| compound | symmetry | functional | result |
|---|---|---|---|
| ZnGeF6 | Fm-3m | r²SCAN | unit cell volume 442.6 Å³; number of formula units Z 4; volume per atom 13.83 Å³ |
| fluorite cadmium fluoride | #225 | GGA-PBEsol | unit cell volume 156.9 Å³; number of formula units Z 4 |
| Pb2BiInTeSe3 | #47 | r2SCAN+rVV10 | unit cell volume (Z = 1) 234.2 Å³; volume per atom 29.27 Å³ |
| ordered RbMg0.5Cd0.5F3 | #225 | r2SCAN+D3(BJ)-ATM | unit cell volume (40 atoms) 597.4 Å³; volume per atom 14.93 Å³ |
| Ca2Mn2Si3O12 | I41/acd | r2SCAN+U | unit cell volume (152 atoms) 1646 Å³ |
| Sr2TlAsI2 | P-6m2 | PET-MAD-S 1.6 (machine-learned potential) | unit cell volume 227.6 Å³; number of atoms in the cell 6; volume per atom 37.93 Å³ |
| TaNbTe8 | #89 | optB86b-vdW | unit cell volume 293.7 Å³; number of formula units Z 1 |
| Lu5Si3 | #193 | r²SCAN | unit cell volume 355.8 Å³; number of atoms in the cell 16; volume per atom 22.24 Å³ |
| ordered Ti0.5Hf0.5 | #123 | GGA-PBEsol | unit cell volume 37.84 Å³; number of atoms in the cell 2 |
| Sc2Ir3Sn2 | R3m | r²SCAN | unit cell volume (hexagonal axes, Z = 3) 385.4 Å³ |
| HgBa2Ca2Pd3O8 | #123 | MACE-MPA-0 (machine-learned potential) | unit cell volume (16 atoms) 259.0 Å³ |
| YCd2BiO6 | #146 | HISS | unit cell volume (hexagonal axes, Z = 3) 406.8 Å³ |
| Si3C2Ge | Imm2 | vdW-DF-C09 | unit cell volume 159.2 Å³; number of formula units Z 2 |
| cubic cesium germanium bromide | - | GGA-PBEsol | unit cell volume (5 atoms) 163.1 Å³ |
| PbBrCl (lead bromochloride) | #129 | r2SCAN+rVV10 | unit cell volume 182.1 Å³; number of atoms in the cell 6 |
| ZrNi2In5 | I4/mmm | PET-MAD-S 1.6 (machine-learned potential) | unit cell volume (Z = 2) 298.6 Å³ |
| ScTiFe2C | #123 | LDA | unit cell volume 58.33 Å³; number of formula units Z 1 |
| rutile niobium dioxide | - | MACE-MPA-0 (machine-learned potential) | unit cell volume 73.36 Å³; number of atoms in the cell 6 |
| GaAl8N9 | #156 | r²SCAN | unit cell volume 756.7 Å³; number of formula units Z 4; volume per atom 10.51 Å³ |
| CsW3Cl9 | P-3 | PET-MAD-S 1.6 (machine-learned potential) | unit cell volume 679.7 Å³; number of atoms in the cell 26 |
| ordered Hf0.8Zr0.2 | #87 | rev-vdW-DF2 | unit cell volume 220.2 Å³; number of atoms in the cell 10; volume per atom 22.02 Å³ |
| ThGeSb | #129 | r²SCAN | unit cell volume (Z = 2) 163.8 Å³ |
| K2TeCl4 | #123 | r²SCAN | unit cell volume (Z = 1) 225.5 Å³ |
| Cs2PbCl6 (cesium hexachloroplumbate(IV)) | #225 | r2SCAN+rVV10 | unit cell volume 1113 Å³; number of formula units Z 4 |